DFT results

α-quartz GeO2 (P3121) was studied in HSE06@PBE, where its computed energy gap equals 5.05 eV. In the lab, it shows a band gap of 6.6 eV (hexagonal, quartz type).